First-principles data

[SevenNet-l3i5 (machine-learned potential)] Co8Fe3Ru3Ni2 [Fmm2]: volume of the unit cell = 723.7 Å³, number of atoms in the cell = 64
[r2SCAN] In2Al2SeS3 [Cm]: volume of the unit cell = 427.3 Å³, number of formula units Z = 2
[r2SCAN] Rb4CaNp3O12 [Im-3m]: volume of the unit cell = 640.0 Å³, number of formula units Z = 2
[r2SCAN] Sr5LaV2O7N3 [P-1]: volume of the unit cell (36 atoms) = 546.8 Å³